tetragonal BaWO4 by HSE06 hybrid DFT → unit cell volume (24 atoms) 407.0 Å³, volume per atom 16.96 Å³
fluorite CdF2 [Fm-3m] by DFT (PBEsol) → cell volume 156.1 Å³, number of formula units Z 4
Ge2ZrTiO8 [Imm2] by HSE06 hybrid DFT → unit cell volume (24 atoms) 250.6 Å³, volume per atom 10.44 Å³
MgCdS2 [I-42d] by DFT (PBEsol) → unit-cell volume 378.0 Å³, number of atoms in the cell 16